{"compound": "K3H2Br", "space_group": "P-3m1, #164", "method": "r2SCAN+rVV10", "electron effective mass m* [m0]": 0.55}
{"compound": "calcium thorium telluride Ca6ThTe8", "space_group": "Fm-3m, #225", "method": "r2SCAN+rVV10", "electron effective mass m* [m0]": 0.46}
{"compound": "MgGe2O5", "space_group": "P-1, #2", "method": "r²SCAN", "electron effective mass m* [m0]": 0.33}
{"compound": "Br3F", "space_group": "Cmc21, #36", "method": "GLLB-SC", "electron effective mass m* [m0]": 1.14}
{"compound": "MgHfO3", "space_group": "P4mm", "method": "vdW-DF2", "remark": "doubtful: it relaxed to a cell whose proportions differ from the given one's by over 8%", "electron effective mass m* [m0]": 0.42}
{"compound": "zinc chromium vanadium oxide Zn2CrV3O8", "space_group": "R-3, #148", "method": "r2SCAN+U", "electron effective mass m* [m0]": 7.90}
{"compound": "Li2O", "space_group": "Fm-3m", "method": "r²SCAN", "electron effective mass m* [m0]": 0.51}
{"compound": "C15H16N2O3S", "space_group": "P-1, #2", "method": "r2SCAN+rVV10", "electron effective mass m* [m0]": 26.00}
{"compound": "LiGaS2", "space_group": "P-4m2", "method": "PBEsol+D3(BJ)", "electron effective mass m* [m0]": 0.24}
{"compound": "rubidium cerium praseodymium sulfide Rb3CePr2S6", "space_group": "C2/m, #12", "method": "r2SCAN+rVV10", "electron effective mass m* [m0]": 0.68}
{"compound": "Mo2AgSbO8", "space_group": "C2/m, #12", "method": "r2SCAN+rVV10", "electron effective mass m* [m0]": 6.44}
{"compound": "sodium phosphide NaP15", "space_group": "P-1, #2", "method": "r2SCAN+rVV10", "electron effective mass m* [m0]": 1.00}
{"compound": "RhSi4O10", "space_group": "P4/ncc, #130", "method": "rVV10", "remark": "doubtful", "electron effective mass m* [m0]": 3.91}
{"compound": "thallium tungsten molybdenum oxide TlW2MoO8", "space_group": "P-3m1, #164", "method": "r2SCAN+U", "electron effective mass m* [m0]": 1.80}
{"compound": "YInS2", "space_group": "R3m", "method": "r2SCAN+rVV10", "electron effective mass m* [m0]": 0.59}
{"compound": "ordered Ga0.5Al0.5As0.5P0.25Sb0.25", "space_group": "P2, #3", "method": "r2SCAN+SOC", "electron effective mass m* [m0]": 0.14}
{"compound": "ordered CuIn0.5Al0.5Se0.5S1.5", "space_group": "P1, #1", "method": "GGA-PBEsol", "electron effective mass m* [m0]": 0.12}
{"compound": "cesium sodium indium iodide Cs2NaInI6", "space_group": "Fm-3m, #225", "method": "r2SCAN+rVV10", "electron effective mass m* [m0]": 0.28}
{"compound": "C12H12CrO6", "space_group": "R3", "method": "r2SCAN+rVV10", "electron effective mass m* [m0]": 10.00}
{"compound": "Ir2P3N", "space_group": "P21", "method": "GGA-PBEsol", "electron effective mass m* [m0]": 1.43}
{"compound": "barium beryllium uranium sulfide Ba2BeUS5", "space_group": "Cmc21, #36", "method": "r2SCAN+rVV10", "electron effective mass m* [m0]": 10.00}
{"compound": "TlCsTeF6", "space_group": "P3, #143", "method": "r²SCAN", "electron effective mass m* [m0]": 1.20}
{"compound": "Ni5Te4O12Cl2", "space_group": "C2/c, #15", "method": "r2SCAN+U+rVV10", "electron effective mass m* [m0]": 18.00}
{"compound": "CsPaMoO6", "space_group": "Imma", "method": "r²SCAN", "electron effective mass m* [m0]": 1.10}
{"compound": "HgAg2GeS4", "space_group": "I-4, #82", "method": "HSE", "electron effective mass m* [m0]": 0.16}
{"compound": "lithium molybdenum oxide Li5MoO5", "space_group": "C2/m, #12", "method": "r2SCAN+U", "electron effective mass m* [m0]": 1.40}
{"compound": "SrGeSe2", "space_group": "C2/c, #15", "method": "r2SCAN+rVV10", "electron effective mass m* [m0]": 0.38}
{"compound": "strontium silver tungsten oxide Sr2AgWO6", "space_group": "C2/m, #12", "method": "r²SCAN", "electron effective mass m* [m0]": 2.60}
{"compound": "rubidium lithium aluminum bromide Rb2LiAlBr6", "space_group": "P-3m1, #164", "method": "r2SCAN+rVV10", "electron effective mass m* [m0]": 0.54}
{"compound": "vanadium cobalt arsenide VCoAs", "space_group": "Pnma, #62", "method": "r²SCAN", "electron effective mass m* [m0]": 3.00}
{"compound": "Al2CaSiGeO8", "space_group": "P3, #143", "method": "SCAN+rVV10", "electron effective mass m* [m0]": 0.47}
{"compound": "sodium palladium rhodium sulfide Na3PdRh3S8", "space_group": "R-3m, #166", "method": "r²SCAN", "electron effective mass m* [m0]": 0.53}